First-principles data

[DFT-PBE] SnNbGe2 (#156): cell volume V (4 atoms) = 111.6 Å³, volume per atom = 27.90 Å³
[r2SCANh] NaLaFe6Pt2Sb24 (#148): conventional cell volume (hexagonal axes, 102 atoms) = 2307 Å³, volume per atom = 22.62 Å³
[DFT-r2SCAN] Fe5Al6 (#139): unit cell volume (Z = 2) = 271.3 Å³
[optB88-vdW] YZrPb (#129): volume of the unit cell (6 atoms) = 162.0 Å³
[PET-OMat-S (machine-learned potential)] ScGaP (#189): unit cell volume = 156.2 Å³, number of atoms in the cell = 9
[MACE-MPA-0 (machine-learned potential)] LaY4ScO9 (#8): unit cell volume (Z = 2) = 423.3 Å³, volume per atom = 14.11 Å³
[DFT-r2SCAN] SrCoIO6 (#149): unit cell volume (9 atoms) = 118.7 Å³
[rVV10] NbCu3 (#221): cell volume V = 56.99 Å³, number of formula units Z = 1
[DFT-r2SCAN] Y3AlN2 (#194): unit cell volume = 220.9 Å³, number of atoms in the cell = 12
[MACE-MPA-0 (machine-learned potential)] Sc2ZnO4 (#227): unit-cell volume (Z = 8) = 685.9 Å³
[r2SCAN+rVV10] GaAlS3 (#62): conventional cell volume (20 atoms) = 410.2 Å³
[r2SCAN+SOC] CdZnSe2 (#122): volume of the unit cell = 409.2 Å³, number of formula units Z = 4, volume per atom = 25.57 Å³